Computed values

DFT-PBEsol predicts that InO7TaY2 in Ama2 has a Voigt–Reuss–Hill shear modulus of 56.71 GPa, a modulus of elasticity (Hill average) of 150.8 GPa, a VRH Poisson's ratio of 0.329, a polycrystalline longitudinal sound velocity of 5.675 km/s and a shear sound speed (polycrystalline) of 2.863 km/s.